Computed values

compound, symmetry, system, method, remark, result
IrNb₁₄Ta, "Cmmm, #65", "neutral point defect V_Nb (site 6 of 6), 32-atom simulation cell", DFT (LDA), -, density of electronic states g(E) within roughly 0.4 eV on either side of the Fermi level 1.157 states/eV per atom
orthorhombic LaYO3, Pnma, Zr on La's site, r2SCAN with HSE06 band edges, -, triple acceptor level (2-/3-) above Ev 5.43 eV; triple acceptor level (2-/3-) below Ec 0.88 eV
As₂Cd₂Eu, "P3̄m1, #164", -, r2SCAN+rVV10, -, volume per atom 24.6 Å³/atom
Ag₃Br₂F₆In, "C2/m, #12", -, DFT-HSE06, -, "computed smallest direct band-gap energy Eg,dir 0.43 eV"
Cr₃CsSe₃, "P6₃/m, #176", -, DFT-HSE06, -, "computed smallest direct band-gap energy Eg,dir 1.68 eV"
WPt12Sn3, P4/mmm, -, DFT-r2SCAN, -, mean Bader effective charge QB of W 1.41 e; mean Bader effective charge QB of Pt -0.42 e; mean Bader effective charge QB of Sn 1.20 e
LaMoO₆Sc, "P312, #149", electron carriers, r2SCAN with spin–orbit coupling, -, 900 K Seebeck coefficient when doped to 1e+18 carriers per cubic centimeter -823 uV/K; 900 K Seebeck coefficient when doped to 1e+19 carriers per cubic centimeter -625 uV/K; 900 K Seebeck coefficient when doped to 1e+20 carriers per cubic centimeter -427 uV/K; 900 K Seebeck coefficient when doped to 1e+21 carriers per cubic centimeter -234 uV/K
CrNi₂O₂₄P₆V₃, "P1, #1", -, r2SCAN+U, -, elastic constant C45 -9.9 GPa; elastic constant C46 3.5 GPa; elastic constant C56 5.1 GPa
double-layer VIrTe₄, -, -, r2SCAN+rVV10, this method failed a lab check: work of separation, reversible work of separation per unit interface area 0.416 J/m^2
B₂IrRhY, "I4̄m2, #119", -, DFT-r2SCAN, -, yttrium 4d density of states at the Fermi energy per eV per yttrium atom 0.35; rhodium 4d density of states at the Fermi energy per eV per rhodium atom 0.19; iridium 5d density of states at the Fermi energy per eV per iridium atom 0.20; boron 2p density of states at the Fermi energy per eV per boron atom 0.17
Al₅Mo, "P6₃22, #182", "point defect Pt_Al (site 1 of 3), 1 in every 30 substituted", DFT-r2SCAN, -, density of electronic states g(E) within roughly 0.4 eV on either side of the Fermi level 0.325 states/eV per atom
K₂NpSe₄Sn, "P2/m, #10", -, r2SCAN+rVV10, -, E_f -1.34 eV per atom
CaBiO3, R3, -, DFT-r2SCAN, -, average on-site harmonic force constant for calcium 133 N/m; average on-site harmonic force constant for bismuth 315 N/m; average on-site harmonic force constant for oxygen 146 N/m
BaMn2(P2O7)2, P-1, "Mn 2p core level, reference: ferromagnetic MnP, in space group 62", DFT-r2SCAN, -, initial-state core-level shift -0.20 eV
Ir₄OsPdTa₂(113), "P4/mmm, #123", -, DFT-r2SCAN, -, vacuum work function 4.86 eV
AlPt₄Ti, "Cmmm, #65", -, DFT-r2SCAN, -, lowest zone-centre optic mode frequency (negative when imaginary) 61.63 cm^-1